ilmenite-type ZnTiO3 [R-3], (0001) surface | the study of adsorption in HSE06+D4 (starting from r2SCAN's structures) | HSE06-D4 adsorption energy of H2O: -0.79 eV | HSE06-D4 adsorption energy of NH3: -0.93 eV | E_ads(H2O) − E_ads(NH3) (HSE06+D4): 0.14 eV